r2SCAN gives Cd2GeP4Si (I-4) a conventional cell volume (16 atoms) of 349.0 Å³ and a volume per atom of 21.81 Å³. Stillinger-Weber (force field) predicts that Cd2SSe2Zn (Cm) has a volume of the conventional unit cell of 300.0 Å³ and a number of atoms in the cell of 12. PBE gives vanadium disulfide (I-42d) a volume of the conventional unit cell (Z = 4) of 303.0 Å³. PET-OMat-S (machine-learned potential) predicts that AgIS4 (I4_1/a) has a cell volume V (Z = 4) of 725.1 Å³. r2SCAN predicts that AlGa6Mg (P4/mmm) has a conventional cell volume (8 atoms) of 139.6 Å³ and a volume per atom of 17.45 Å³. PBEsol predicts that ordered SnSe0.5Te0.5 (I4_1/amd) has a unit cell volume of 458.1 Å³ and a number of atoms in the cell of 16. LDA gives rock-salt tantalum carbide a unit cell volume (Z = 4) of 86.64 Å³. PBEsol gives SnHgTeSe (Cm) a unit cell volume (Z = 4) of 503.7 Å³ and a volume per atom of 31.48 Å³. r²SCAN+U predicts that double perovskite La2NiO6Ti has a unit-cell volume of 243.6 Å³, a number of atoms in the cell of 20 and a volume per atom of 12.18 Å³. HSE12 predicts that Zr4CoNi (I422) has a cell volume of 219.1 Å³, a number of formula units Z of 2 and a volume per atom of 18.26 Å³. r²SCAN+rVV10 gives manganese(II) bromide (P-1) a volume of the conventional unit cell of 490.7 Å³, a number of atoms in the cell of 18 and a volume per atom of 27.26 Å³. r²SCAN+rVV10 predicts that lead hydroxide (C2/c) has a unit cell volume (Z = 4) of 239.8 Å³. SevenNet-l3i5 (machine-learned potential) gives NbO4Ti (I-4m2) a volume of the conventional unit cell of 152.5 Å³, a number of formula units Z of 2 and a volume per atom of 12.71 Å³. PBEsol gives AlGa6InN8 (Cm) a unit-cell volume of 375.3 Å³, a number of formula units Z of 2 and a volume per atom of 11.73 Å³. AM05 predicts that F6FeLiNa2 (P-3m1) has a volume of the unit cell of 130.0 Å³ and a number of formula units Z of 1. PBEsol predicts that AsGaHK (P3m1) has a conventional cell volume of 83.34 Å³ and a number of formula units Z of 1. r2SCAN predicts that NaS2Sc (P-3m1) has a volume of the conventional unit cell (4 atoms) of 81.45 Å³ and a volume per atom of 20.36 Å³. r2SCAN gives CHf2 (R-3m) a cell volume V (hexagonal axes, Z = 3) of 147.1 Å³. r²SCAN+rVV10 predicts that Au3Ca2In5 (Cmc2_1) has a cell volume (40 atoms) of 912.8 Å³ and a volume per atom of 22.82 Å³. r²SCAN+rVV10 gives ordered Hg0.75Zn0.25Te (I-42m) a unit cell volume (16 atoms) of 526.6 Å³. r²SCAN+rVV10 predicts that KN3O3Pa2Th (C2/m) has a unit cell volume of 668.0 Å³ and a number of atoms in the cell of 40. r2SCAN predicts that HgS4SiSr (Ama2) has a cell volume V of 682.4 Å³ and a number of formula units Z of 4. BEEF-vdW gives silicon diselenide (P6_3/mmc) (remark: doubtful: it relaxed to a cell whose proportions differ from the given one's by over 8%) a volume of the unit cell of 132.9 Å³ and a number of formula units Z of 2. r²SCAN+U predicts that Cl4CrLi2 (C2/c) has a volume of the conventional unit cell (Z = 4) of 574.3 Å³ and a volume per atom of 20.51 Å³.